{"formula": "NaCuZr2F11", "sg": "P-1", "xc": "r²SCAN", "G [GPa]": 26.6, "E-modulus [GPa]": 65.0, "lateral contraction ratio ν": 0.22, "ρ [g/cc]": 3.78, "hydrostatic bulk modulus [GPa]": 33.8, "universal anisotropic index": 4.8}
{"formula": "CuAlGeS4", "sg": "I-4, #82", "xc": "r²SCAN", "G [GPa]": 33.6, "E-modulus [GPa]": 83.1, "lateral contraction ratio ν": 0.24, "ρ [g/cc]": 3.44, "hydrostatic bulk modulus [GPa]": 52.8, "universal anisotropic index": 0.77, "lab value": "CuAlGeS4 (tetragonal): density = 3.35 g/cm³ (directly measured density)"}
{"formula": "Mg2In3Sn2", "sg": "P-1, #2", "xc": "r²SCAN", "G [GPa]": 8.1, "E-modulus [GPa]": 22.9, "lateral contraction ratio ν": 0.42, "ρ [g/cc]": 6.03, "hydrostatic bulk modulus [GPa]": 45.9, "universal anisotropic index": 0.58}
{"formula": "LaSbO", "sg": "P2_1/m, #11", "xc": "r²SCAN", "G [GPa]": 27, "E-modulus [GPa]": 70}
{"formula": "TaNb2Rh", "sg": "Ama2, #40", "xc": "r²SCAN", "G [GPa]": 102, "E-modulus [GPa]": 266, "lateral contraction ratio ν": 0.30, "ρ [g/cc]": 11.4, "hydrostatic bulk modulus [GPa]": 222, "universal anisotropic index": 0.62}
{"formula": "Bi2CuSbS5", "sg": "Cmc2_1, #36", "xc": "r²SCAN", "G [GPa]": 17.4, "E-modulus [GPa]": 44.5, "lateral contraction ratio ν": 0.28, "ρ [g/cc]": 5.98, "hydrostatic bulk modulus [GPa]": 29.9, "universal anisotropic index": 1.2}
{"formula": "HoNi4Al", "sg": "Cmmm, #65", "xc": "r²SCAN", "G [GPa]": 75, "E-modulus [GPa]": 193}
{"formula": "Na2Zn2TeO6", "sg": "C2/m, #12", "xc": "r²SCAN", "G [GPa]": 46.8, "E-modulus [GPa]": 120, "lateral contraction ratio ν": 0.28, "ρ [g/cc]": 5.03, "hydrostatic bulk modulus [GPa]": 81.4, "universal anisotropic index": 1.1}